Simulation summary

Task: estimate the r2SCAN+U result for Sr3Cu4O8 [P21/c, no. 14].
Answer: cell volume 411.0 Å³ and number of atoms in the cell 30

Q: What does optPBE-vdW give for SrRh2Ge2 [I4/mmm]?
A: The conventional cell volume is 196.1 Å³, the number of atoms in the cell is 10 and the volume per atom is 19.61 Å³.

Q: What does MACE-MPA-0 (machine-learned potential) give for Li3AgBi4Zr2O8Se4 [C222, no. 21]?
A: The unit cell volume (Z = 2) is 704.2 Å³.

Task: estimate the DFT (r2SCAN) result for V5Mn2Ru [P4/mmm, no. 123].
Answer: unit cell volume 103.4 Å³ and number of atoms in the cell 8

Q: What does BEEF-vdW give for Tc2Al5 [C2/m, no. 12]?
A: The unit cell volume is 203.3 Å³ and the number of formula units Z is 2.

Q: What does HSEsol give for Cs3Cu3Mg2CdTe6 [F222, no. 22]?
A: The cell volume V (Z = 4) is 1847 Å³.

Q: What does DFT (r2SCAN) give for AuPd [Pmmn]?
A: The cell volume is 64.98 Å³ and the number of atoms in the cell is 4.

Q: What does vdW-DF3-opt2 give for HfZrTa2Si2 [Fmm2]?
A: The unit cell volume is 411.5 Å³, the number of atoms in the cell is 24 and the volume per atom is 17.15 Å³.

Q: What does DFT (r2SCAN) give for MgGa2SnN4 [Pc]?
A: The unit cell volume is 201.0 Å³, the number of atoms in the cell is 16 and the volume per atom is 12.56 Å³.

Task: estimate the r2SCAN+SOC result for BeZnS2 [Pmn21].
Answer: volume of the conventional unit cell 134.8 Å³ and number of atoms in the cell 8

Task: estimate the MACE-MPA-0 (machine-learned potential) result for Mg2CoZn3 [R-3m, no. 166].
Answer: unit cell volume (hexagonal axes) 277.9 Å³, number of formula units Z 3 and volume per atom 15.44 Å³

Task: estimate the SOGGA result for Ta2NiIrPt2Zn2 [C222, no. 21].
Answer: cell volume V 229.0 Å³, number of formula units Z 2 and volume per atom 14.31 Å³

Task: estimate the DFT (r2SCAN) result for Tl4TiO4 [I-4, no. 82].
Answer: unit cell volume (Z = 8) 1392 Å³

Task: estimate the r2SCANh result for BaPb2WO6 [R3].
Answer: conventional cell volume (hexagonal axes) 483.9 Å³ and number of formula units Z 3

Q: What does r2SCAN+D3(BJ)-ATM give for griceite (LiF)?
A: The cell volume V is 62.58 Å³ and the number of formula units Z is 4.

Q: What does Tersoff (force field) give for 2H-Si?
A: The conventional cell volume (4 atoms) is 80.14 Å³.